Computed values

PBEsol, with HSE06's band energies run on InAl4Sb5 (space group I-4), carriers: electrons (remark: not converged) finished: ab-plane electron mobility μ_e for tetragonal, trigonal or hexagonal symmetry = 330 cm²/(V s)